Computed values

formula, space group, system, theory, result
tetragonal V4W3 (102), I4/mmm, -, r2SCAN, work function Φ 3.94 eV
triclinic Pb2Mn(HF2)F8, P-1, -, r2SCAN+U, magnitude of the Mn spin magnetic moment with spin-orbit coupling 2.48 μB
orthorhombic SrIn4Ga2, Cmmm, -, r2SCAN, absorption cross section per unit volume of a small sphere in water from 400 to 700 nm 9.8 μm²/μm³; absorption cross section per unit volume of a small sphere in water from 700 to 1350 nm 2.7 μm²/μm³
rhombohedral Zn2GaCr3Te8 (0001), R-3m, half a plane of Ga termination above Zn, r2SCAN+rVV10, on-site magnetic moment μ of the outermost Cr atoms 3.13 μB